DFT results

formula, space group, theory, remark, maximum imaginary frequency in the phonon spectrum (given as negative) [1/cm], frequency of the highest phonon mode [1/cm]
AgK2S4V, "Fddd, no. 70", r2SCAN+rVV10, has imaginary modes, -19, 487